Simulation summary

BEEF-vdW run on ZrYAs (space group I4/mmm) finished: volume of the unit cell = 267.0 Å³, number of formula units Z = 4
rSCAN run on MgCsAs (space group P4/nmm) finished: unit-cell volume (6 atoms) = 186.9 Å³, volume per atom = 31.16 Å³
GGA-PBEsol run on AlPd2Ge (space group P2_1/c) finished: unit cell volume = 247.4 Å³, number of atoms in the cell = 16
r2SCAN meta-GGA run on Al6GaSb7 (space group P6_3) finished: cell volume V = 822.4 Å³, number of atoms in the cell = 28
r2SCAN meta-GGA run on Bi2CuGeO6 (space group C2/c) finished: cell volume V (Z = 4) = 614.0 Å³
TPSS run on CsLaSeTe (space group R3m) finished: volume of the unit cell (hexagonal axes) = 482.1 Å³, number of formula units Z = 3, volume per atom = 40.17 Å³
GGA-PBEsol run on ordered PbSe0.25S0.75 (space group Pm-3m) finished: conventional cell volume = 210.5 Å³, number of atoms in the cell = 8
r2SCAN meta-GGA run on Ba5P2O2 (space group Ima2) finished: unit cell volume (36 atoms) = 1123 Å³, volume per atom = 31.20 Å³
N12 run on IrCo3GeSi3 (space group R3) finished: cell volume V (hexagonal axes) = 280.2 Å³, number of atoms in the cell = 24
r2SCAN meta-GGA run on Sn2Co3Fe3 (space group Pmmm) finished: cell volume (Z = 1) = 107.6 Å³
r2SCAN meta-GGA run on Cd4AuAg5 (space group P-1) finished: unit cell volume (10 atoms) = 184.2 Å³
r2SCAN meta-GGA run on CdPb2F6 (space group P-3m1) finished: cell volume = 142.7 Å³, number of atoms in the cell = 9
EAM (force field) run on Ag7Cu (space group Fm-3m) finished: unit-cell volume (32 atoms) = 529.9 Å³
GGA-PBEsol run on LiLaSe2 (space group P-3m1) finished: unit cell volume = 101.9 Å³, number of atoms in the cell = 4
PET-OMat-S (machine-learned potential) run on Hg3SSeTe (space group P3m1) finished: volume of the unit cell = 377.7 Å³, number of atoms in the cell = 12
GGA-PBEsol run on InAlSb2 (space group P3m1) finished: conventional cell volume (12 atoms) = 382.6 Å³
r2SCAN meta-GGA run on Li2NaAsS4 (space group I-42m) finished: cell volume V = 336.2 Å³, number of formula units Z = 2
r2SCAN meta-GGA run on Mg4Ta5C8 (space group Immm) finished: unit-cell volume = 408.0 Å³, number of atoms in the cell = 34
MACE-MPA-0 (machine-learned potential) run on Rb2Y2S3O (space group Pm) finished: volume of the unit cell (Z = 1) = 205.3 Å³, volume per atom = 25.66 Å³
GGA-PBE run on MnRbF4 (space group P2) finished: unit-cell volume (Z = 3) = 316.6 Å³
r2SCAN+rVV10 run on C12H12N2O2S (space group P-1) finished: cell volume = 544.6 Å³, number of formula units Z = 2
r2SCAN+D3(BJ) run on C6H9N3S2 (space group P21) finished: unit cell volume (40 atoms) = 451.2 Å³, volume per atom = 11.28 Å³
N12 run on ZnRbKSe2 (space group Ima2) finished: unit cell volume (20 atoms) = 614.6 Å³, volume per atom = 30.73 Å³
PET-MAD-S 1.6 (machine-learned potential) run on SbAlNP (space group R3m) finished: unit cell volume (hexagonal axes) = 224.5 Å³, number of atoms in the cell = 12